formula & symmetry & method & result \\
\hline
LaPd2In & P63/mmc, No. 194 & r²SCAN & a-axis plasma energy 5.3 eV; ħω_p,c 3.5 eV \\
SrNi2Si & Pmmn, No. 59 & r²SCAN & ω_p 4.1 eV; ⟨v_F²⟩^(1/2) 0.59 ×10⁶ m/s; spin-summed Fermi-level DOS 0.33 per eV per atom; dimensionless electron–phonon coupling (EPC) strength λ 0.16; transport electron-phonon coupling constant 0.16; phonon energy at which the cumulative transport electron-phonon coupling reaches half its total 20 meV \\
Cu2Al3 & P-3m1, No. 164 & r²SCAN & ω_p 6.2 eV; ⟨v_F²⟩^(1/2) 1.06 ×10⁶ m/s; spin-summed Fermi-level DOS 0.19 per eV per atom; dimensionless electron–phonon coupling (EPC) strength λ 0.23; transport electron-phonon coupling constant 0.23; phonon energy at which the cumulative transport electron-phonon coupling reaches half its total 21 meV \\
HfRhIrZn & F-43m, No. 216 & PBEsol with spin–orbit coupling & ω_p 2.6 eV; ⟨v_F²⟩^(1/2) 0.62 ×10⁶ m/s; spin-summed Fermi-level DOS 0.10 per eV per atom; dimensionless electron–phonon coupling (EPC) strength λ 0.07; transport electron-phonon coupling constant 0.07; phonon energy at which the cumulative transport electron-phonon coupling reaches half its total 14 meV \\
LaSn & Cmcm, No. 63 & PBEsol with spin–orbit coupling & ω_p 2.9 eV; ⟨v_F²⟩^(1/2) 0.35 ×10⁶ m/s; spin-summed Fermi-level DOS 0.78 per eV per atom; dimensionless electron–phonon coupling (EPC) strength λ 0.30; transport electron-phonon coupling constant 0.36; phonon energy at which the cumulative transport electron-phonon coupling reaches half its total 11 meV \\
Sr2PdAuAs2 & P-6m2, No. 187 & r²SCAN & ω_p 3.6 eV; ⟨v_F²⟩^(1/2) 0.79 ×10⁶ m/s; logarithmic moment ω_ln of the Eliashberg function 12 meV; coupling-weighted RMS phonon energy 16 meV; λ⟨(ħω)²⟩ 58 meV²; phonon energy ħω where cumulative λ(ω) reaches λ/2 12 meV \\
super-Cmcm InSb & - & r²SCAN & ω_p 6.4 eV; ⟨v_F²⟩^(1/2) 1.07 ×10⁶ m/s; logarithmic moment ω_ln of the Eliashberg function 7.0 meV; coupling-weighted RMS phonon energy 9.1 meV; λ⟨(ħω)²⟩ 76 meV²; phonon energy ħω where cumulative λ(ω) reaches λ/2 7.1 meV \\
NaEuS2 & R-3m, No. 166 & GGA-PBEsol & Drude plasma energy ħω_p in the majority-spin channel 1.9 eV; Fermi-level DOS of majority-spin electrons 1.19 per eV per atom; majority-spin electron–phonon coupling constant λ 0.19; transport e-ph coupling strength of majority-spin electrons 0.21 \\